RPBE gives the (001) surface of TiAg2Al5 (Pmma) (slab: large) an E_ad of F using RPBE of 0.34 eV.